Calculated properties

Au2InPt (I4/mmm) by DFT-r2SCAN => unit cell volume (Z = 2) 141.0 Å³
HfNi2Pt (P4/mmm) by DFT-PBEsol => unit cell volume 54.60 Å³, number of formula units Z 1, volume per atom 13.65 Å³
B2CRh2Sm (P4/mmm) by DFT-r2SCAN => unit cell volume 75.42 Å³, number of atoms in the cell 6
delta2-MoN by r2SCAN+SOC => unit cell volume (Z = 2) 40.20 Å³
Ca2LaSe3 (C2/m) by DFT-r2SCAN => unit cell volume (12 atoms) 322.3 Å³
Cu3FrO2 (P-3m1) by DFT-r2SCAN => unit cell volume (Z = 1) 130.2 Å³
Sr2SiGeN4 (I-4) by DFT-r2SCAN => unit cell volume 219.3 Å³, number of formula units Z 2
Bi5Ni2ScY2 (P3m1) by r2SCAN+rVV10 => unit cell volume 2062 Å³, number of formula units Z 8
CaO4Zn3 (Amm2) by rigid-ion Morse (force field) => unit cell volume (16 atoms) 220.0 Å³, volume per atom 13.75 Å³
CuO4Re (I-42m) by DFT-r2SCAN => unit cell volume 166.4 Å³, number of atoms in the cell 12, volume per atom 13.87 Å³
CoCuRu2 (R-3m) by DFT-PBEsol => unit cell volume (hexagonal axes, 12 atoms) 146.8 Å³, volume per atom 12.23 Å³
Cl2CsK (Cmcm) by DFT-PBEsol => unit cell volume 553.9 Å³, number of formula units Z 4, volume per atom 34.62 Å³
LaPtIn4 (Pmma) by DFT-r2SCAN => unit cell volume (12 atoms) 290.0 Å³
In2GaAl3P6 (Cm) by DFT-PBE => unit cell volume (24 atoms) 541.9 Å³, volume per atom 22.58 Å³
Cu2La2O5 (I41/amd) by DFT-r2SCAN => unit cell volume 550.8 Å³, number of formula units Z 4, volume per atom 15.30 Å³
BeCrRu2 (Fm-3m) by DFT-PBEsol => unit cell volume (Z = 4) 185.4 Å³
Zn5SSe3Te (Imm2) by DFT-r2SCAN => unit cell volume 463.4 Å³, number of atoms in the cell 20
IrK4O4 (I4/m) by DFT-r2SCAN => unit cell volume (Z = 2) 327.2 Å³
As (Cmce) by PBEsol+D3(BJ) => unit cell volume 161.2 Å³, number of atoms in the cell 8, volume per atom 20.15 Å³
Co4Fe2Sn6Tm (Immm) by DFT-PBE => unit cell volume (26 atoms) 438.6 Å³
Al4CO4 (Cmc21) by DFT-PBEsol => unit cell volume (36 atoms) 450.2 Å³
zinc-blende ZnSe (F-43m) by PET-OMat-S+D3(BJ) (machine-learned potential) => unit cell volume 181.4 Å³, number of atoms in the cell 8
GaIr2Nb (I4/mmm) by DFT-PBEsol => unit cell volume 118.5 Å³, number of formula units Z 2
C20H13Br2P (P-1) by r2SCAN+D3(BJ) (remark: doubtful: the cell isn't fully relaxed) => unit cell volume 828.0 Å³, number of atoms in the cell 72, volume per atom 11.50 Å³
FeB-type NiY by DFT-PBEsol => unit cell volume (Z = 4) 154.7 Å³
Ag16ScGa15Te8S24 (P1) by r2SCANh => unit cell volume 1516 Å³, number of formula units Z 1
SrCa2N2 (Pbcn) by r2SCAN+U => unit cell volume 370.2 Å³, number of atoms in the cell 20
TaAl3 (P4/mmm) by DFT-PBE => unit cell volume 67.31 Å³, number of atoms in the cell 4
zincblende MgSe by DFT-r2SCAN => unit cell volume (8 atoms) 209.4 Å³
In5Mg2Zr (C222) by vdW-DF2 => unit cell volume (16 atoms) 423.7 Å³, volume per atom 26.48 Å³
Rb2AgRhH6 (P-3m1) by WC => unit cell volume (Z = 1) 159.6 Å³
FHMg (I41md) by DFT-PBEsol => unit cell volume (24 atoms) 254.3 Å³